Computed values

[r2SCAN] wurtzite GaN (P63mc), nearest-neighbor N_i–C_Ga pair: (2+/3+) triple donor level above the valence band = 0.04 eV, (+/2+) double donor level above the valence band = 0.44 eV, (0/+) donor level above the valence band = 0.82 eV
[r2SCAN] beta-Si3N4, nearest-neighbor P_Si–P_Si pair (remark: some electrons of P_Si–P_Si(-4) may be the host's own; P_Si–P_Si(-4) may not be converged): (4-/2-) transition level above the valence band = 4.75 eV
[HSE06] orthorhombic Al4GaP5 (Imm2), point defect Si_Al, Wyckoff 4d, x = 0, y = 0.4, z = 0: (0/+) donor level above the valence band = 2.23 eV, (0/+) donor level below the conduction band = 0.05 eV
[HSE06] BeGeN2 (I-42d), Ge on N's site: (2+/3+) triple donor level above the valence band = 0.96 eV, (2+/3+) triple donor level below the conduction band = 3.50 eV, (+/2+) double donor level above the valence band = 1.04 eV, (+/2+) double donor level below the conduction band = 3.42 eV, (0/+) donor level above the valence band = 1.88 eV, (0/+) donor level below the conduction band = 2.58 eV
[r2SCAN with HSE06 band edges] Ca3SeS2 (P-3m1), F on Se's site: (0/+) donor level above the valence band = 3.06 eV, (0/+) donor level below the conduction band = 0.05 eV
[DD-RSH-CAM] Mg2Cd2Te3Se (C2), Te vacancy, site 2a at 0 0.26 0 (remark: further charges may be stable): (0/2+) transition level above the valence band = 1.60 eV, (0/2+) transition level below the conduction band = 1.27 eV
[HSE06] orthorhombic Na2LuMoO8P (Ibca), point defect N_O, Wyck. 16f, x/a = 0.04, y/b = 0.13, z/c = 0.77 (remark: further charges may be stable): (+/3+) transition level above the valence band = 1.68 eV, (+/3+) transition level below the conduction band = 4.03 eV, (0/+) donor level above the valence band = 2.45 eV, (0/+) donor level below the conduction band = 3.26 eV, (-/0) acceptor level above the valence band = 2.52 eV, (-/0) acceptor level below the conduction band = 3.19 eV
[r2SCAN] alpha-quartz GeO2 (P3121), nearest-neighbor N_O–Hf_Ge pair (remark: the host may rearrange around Hf_Ge–N_O(+2)): (+/2+) double donor level above the valence band = 0.74 eV
[r2SCAN+rVV10 with HSE06 band edges] cubic Zn3CdTe4 (P-43m), point defect Li_Cd: (-/0) acceptor level above the valence band = 0.08 eV, (-/0) acceptor level below the conduction band = 1.96 eV
[r2SCAN+rVV10 with HSE06 band edges] tetragonal In2AsP (I-42d), point defect H_i: (0/+) donor level above the valence band = 0.90 eV, (0/+) donor level below the conduction band = 0.01 eV
[HSE06] monoclinic CdCsAsSe3 (P21/c), vanadium incorporated on the As sublattice: (+/2+) double donor level above the valence band = 0.15 eV, (+/2+) double donor level below the conduction band = 2.68 eV, (2-/-) double acceptor level above the valence band = 2.19 eV, (2-/-) double acceptor level below the conduction band = 0.64 eV, (3-/2-) triple acceptor level above the valence band = 2.52 eV, (3-/2-) triple acceptor level below the conduction band = 0.31 eV
[HSE06] a-Zr–Si–O (16.7 at.% Zr, 16.7 at.% Si and 66.7 at.% O), point defect H_i, average over sites (remark: this method failed its lab check; a learned potential made the glass; the carrier often lies away from the defect): (0/+) donor level above the valence band = 4.78 eV, (0/+) donor level below the conduction band = 0.79 eV, (-/0) acceptor level above the valence band = 3.68 eV, (-/0) acceptor level below the conduction band = 1.88 eV
[r2SCAN+rVV10 with HSE06 band edges] monoclinic SnHgAg2Te3S (Cm), point defect Sr_Ag: (0/+) donor level above the valence band = 0.55 eV, (0/+) donor level below the conduction band = 0.01 eV
[r2SCAN with HSE06 band edges] 3R β-CuSCN (R3m), point defect S_i: (-/0) acceptor level above the valence band = 1.25 eV, (-/0) acceptor level below the conduction band = 2.17 eV, (2-/-) double acceptor level above the valence band = 2.12 eV, (2-/-) double acceptor level below the conduction band = 1.30 eV
[r2SCAN with HSE06 band edges] LaAgOTe (P4/nmm), La on Ag's site: (2-/-) double acceptor level above the valence band = 1.71 eV, (2-/-) double acceptor level below the conduction band = 0.69 eV, (3-/2-) triple acceptor level above the valence band = 2.07 eV, (3-/2-) triple acceptor level below the conduction band = 0.33 eV, (4-/3-) transition level above the valence band = 2.17 eV, (4-/3-) transition level below the conduction band = 0.23 eV
[HSE06] amorphous HfSiO4, interstitial Cu, mean over sites (remark: this method failed its lab check; a learned potential made the glass): (+/2+) double donor level above the valence band = 1.49 eV, (+/2+) double donor level below the conduction band = 4.45 eV, (0/+) donor level above the valence band = 4.94 eV, (0/+) donor level below the conduction band = 0.99 eV, (-/0) acceptor level above the valence band = 4.04 eV, (-/0) acceptor level below the conduction band = 1.90 eV